First-principles data

At the r2SCAN+rVV10 shifted to the HSE06 gap level, orthorhombic Cs2LiAlAs2 [Ibam] shows a calculated absorption onset relative to the band gap of 0.22 eV, a direct absorption edge (α = 10 μm⁻¹) of 2.91 eV, a direct contribution to the absorption coefficient at 589 nm of 0.00 per μm and a maximum theoretical PV efficiency for a 0.5-micrometer-thick absorber (direct absorption only) of 12.8 %.
According to r2SCAN shifted to the HSE06 gap, Ba2YCu3O6F [Pmmm] has a calculated absorption onset relative to the band gap of 0.44 eV, a direct absorption edge (α = 10 μm⁻¹) of 3.12 eV, a direct contribution to the absorption coefficient at 589 nm of 0.00 per μm and a maximum theoretical PV efficiency for a 0.5-micrometer-thick absorber (direct absorption only) of 5.1 %.
According to r2SCAN+rVV10 shifted to the HSE06 gap, monoclinic Rb2CaSn2Se4 [C2/m] has a calculated absorption onset relative to the band gap of 0.13 eV, a direct absorption edge (α = 10 μm⁻¹) of 1.86 eV and a maximum theoretical PV efficiency for a 0.5-micrometer-thick absorber (direct absorption only) of 28.1 %.
At the r2SCAN+rVV10 shifted to the HSE06 gap level, Y3In3HfSe8 [R-3m] shows a calculated absorption onset relative to the band gap of 1.18 eV, a direct absorption edge (α = 10 μm⁻¹) of 2.30 eV, a direct contribution to the absorption coefficient at 589 nm of 5.3 per μm and a maximum theoretical PV efficiency for a 0.5-micrometer-thick absorber (direct absorption only) of 7.6 %.